Computed values

Within DFT-r2SCAN, Ca3Mg7Sn4 (space group No. 12) is found to have an absorptive part ε2 of the interband dielectric function averaged from 800 to 2500 nm of 25.
Zr10Ga3Bi3 (space group No. 189) was studied in DFT-r2SCAN, where its absorptive part ε2 of the interband dielectric function averaged from 800 to 2500 nm equals 30.
LiCa2Ge3 (space group No. 58) was studied in DFT-r2SCAN, where its absorptive part ε2 of the interband dielectric function averaged from 800 to 2500 nm equals 4.9.
La2Rh5GaB2 (space group P4/mbm) was studied in DFT-r2SCAN, where its absorptive part ε2 of the interband dielectric function averaged from 800 to 2500 nm equals 25.
BaMgSn2 (space group No. 62) was studied in DFT-r2SCAN, where its absorptive part ε2 of the interband dielectric function averaged from 800 to 2500 nm equals 17.
Within DFT-r2SCAN, Ba3NiSn4 (space group No. 59) is found to have an absorptive part ε2 of the interband dielectric function averaged from 800 to 2500 nm of 20.
Within DFT-r2SCAN, La3Pd2B2N3 (space group I4/mmm) is found to have an absorptive part ε2 of the interband dielectric function averaged from 800 to 2500 nm of 12.
Within DFT-r2SCAN, AgZn (space group Cm) is found to have an absorptive part ε2 of the interband dielectric function averaged from 800 to 2500 nm of 37.